Calculated properties

Formula, Symmetry, System, Functional, Result
Ca3N2, R-3c, Na on Ca's site, r2SCAN with HSE06 band edges, unpaired-electron count n_unp at a net charge of +2 1; unpaired-electron count n_unp at a net charge of +1 0.00; unpaired-electron count n_unp at a net charge of 0 1; unpaired-electron count n_unp at a net charge of -1 0.00
KTl2NpF8, I-4m2, -, r2SCAN+U, net magnetic moment μ 0.17 Bohr magnetons per atom
BaSr4Te5, "I4/mmm, #139", -, r2SCAN with spin–orbit coupling, intrinsic electrical conductivity in the a direction divided by the relaxation time at 900 K 0.00016 ×10¹⁸ per Ω m s; undoped conductivity σ along lattice vector c divided by scattering time τ at 900 K 9e-05 ×10¹⁸ per Ω m s
CoAs2O6, P-31m, at 300 K, r2SCAN+U, lattice thermal conductivity along the a axis 24 W/mK; lattice thermal conductivity along the b axis 24 W/mK; κ_lat (c axis) 12 W/mK
C13H18O2, "P-1, #2", -, r2SCAN+rVV10, E(VB) − E(VB−1) 0.01 eV
La2AlGe3, "Pmm2, #25", -, r2SCAN, formation energy -0.73 eV atom⁻¹
WZr2TiN4, Pmm2, -, SevenNet-l3i5 (machine-learned potential), softest optical mode frequency at q = 0 (negative if unstable) 110.4 cm-1
Mg2VBr6, C2/m, "sheet, 1 layer", PBEsol+DMFT, calculated E_gap 3.11 eV
C6FI2N3O6, "C2, #5", at 2 GPa, HISS, calculated smallest direct gap 3.161 eV
Ta4Ir5Ga, "Pmmm, #47", -, r2SCAN, mean Bader atomic volume of tantalum 12.6 Å³; mean Bader atomic volume of iridium 18.7 Å³; mean Bader atomic volume of gallium 11.5 Å³
Ti5Ir6Zn (001), "Immm, #71", 6.2 Å film, r2SCAN, vacuum work function 4.76 eV
Ba3Ga3N5, C2/c, -, PBE0, formation energy -0.57 eV atom⁻¹